According to r²SCAN with HSE06 band edges, an Y antisite on the As site in chernovite (yttrium orthoarsenate) has a (-2/-1) double acceptor level above the valence band of 2.78 eV and a (-2/-1) double acceptor level below the conduction band of 3.33 eV.
At the HSE06 level, C incorporated on the P sublattice in orthorhombic SrCaZnP2 in Cmc2_1 (4a (0, 0.17, 0.73)) (remark: further charges may be stable) shows a (-1/0) acceptor level above the valence band of 0.20 eV and a (-1/0) acceptor level below the conduction band of 0.80 eV.
At the r²SCAN with HSE06 band edges level, a missing O atom in tetragonal strontium hafnium oxide (4a (0, 0, 0.25)) (remark: further charges may be stable; The perfect crystal gains by a distortion that a defect or a carrier set off in another calculation, so it is probably unstable at 0 K, and these numbers are for the undistorted form) shows a (+1/+2) double donor level above the valence band of 3.47 eV and a (+1/+2) double donor level below the conduction band of 2.26 eV.
According to HSE06, a S interstitial in orthorhombic HfSnS3 in Pnma (remark: further charges may be stable) has a (-2/0) transition level above the valence band of 1.33 eV and a (-2/0) transition level below the conduction band of 0.34 eV.
At the r²SCAN with HSE06 band edges level, C incorporated on the P sublattice in monoclinic Ca3Ga2P4 in C2/c (site (0.15, 0.09, 0.94), multiplicity 8, Wyckoff letter f) shows a (-1/0) acceptor level above the valence band of 0.02 eV and a (-1/0) acceptor level below the conduction band of 1.66 eV.
At the HSE06 level, a missing Sn atom in tetragonal Nb2NiRuSn2 in I-42d shows a (+1/+2) double donor level above the valence band of 0.24 eV and a (+1/+2) double donor level below the conduction band of 0.33 eV.
At the HSE06 level, Dy incorporated on the Ba sublattice in trigonal barium metatantalate in P-31m (remark: 4f levels left out) shows a (-1/+1) transition level above the valence band of 4.70 eV, a (-1/+1) transition level below the conduction band of 1.24 eV, a (-3/-1) transition level above the valence band of 4.94 eV and a (-3/-1) transition level below the conduction band of 1.00 eV.
At the HSE06 level, Si incorporated on the Ga sublattice in tetragonal CuZn2GaS4 in I-42m shows a (0/+1) donor level above the valence band of 2.60 eV and a (0/+1) donor level below the conduction band of 0.03 eV.
At the r²SCAN with HSE06 band edges level, Sn incorporated on the In sublattice in monoclinic AuInS in P2_1/c shows a (0/+1) donor level above the valence band of 1.37 eV and a (0/+1) donor level below the conduction band of 0.02 eV.
According to r²SCAN with HSE06 band edges, Li incorporated on the Ca sublattice in monoclinic SrCa3Hf4O12 in Pm (Wyckoff site 1b, x = 0.98, y = 0.5, z = 0.91) has a (-1/0) acceptor level above the valence band of 1.01 eV and a (-1/0) acceptor level below the conduction band of 5.06 eV.
According to HSE06, Mg incorporated on the Hf sublattice in monoclinic hafnium dioxide in P2_1/c has a (-2/0) transition level above the valence band of 1.32 eV and a (-2/0) transition level below the conduction band of 4.37 eV.
At the r²SCAN with HSE06 band edges level, Si incorporated on the vanadium sublattice in zircon lutetium vanadate (remark: further charges may be stable) shows a (-1/0) acceptor level above the valence band of 1.44 eV and a (-1/0) acceptor level below the conduction band of 3.04 eV.